compound  space group  functional  result
Mn₄Ta₂O₉  Cc  r2SCAN+U  cell volume 699.6 Å³; number of atoms in the cell 60
CaLuYO₄  Pnma  r²SCAN  conventional cell volume 379.1 Å³; number of formula units Z 4; volume per atom 13.54 Å³
AlInGaBSb2As2  Pm  HSE  unit cell volume 194.8 Å³; number of atoms in the cell 8; volume per atom 24.35 Å³
ordered LaGe₀.₅Si₀.₅  Pmc2₁  r²SCAN  cell volume V (8 atoms) 211.4 Å³